{"compound": "NaN3", "space_group": "R-3m", "system": "C substituting for N (4-fold site), 1 in 39", "method": "hybrid DFT (HSE06)", "calculated largest energy gap near the Fermi level [eV]": 2.847, "calculated energy separation between the highest filled and lowest empty states [eV]": 1.809, "total spin moment m_s of the cell [μB]": 1, "largest local spin magnetic moment μ_spin [μB]": 0.233}